According to r2SCAN with spin–orbit coupling, Cs2PbBr2Cl4 (I4/mmm) has a r²SCAN energy gap with spin-orbit interaction of 0.97 eV.
At the r2SCAN with spin–orbit coupling level, CuGa2Te3I (Cm) shows a r²SCAN energy gap with spin-orbit interaction of 0.62 eV.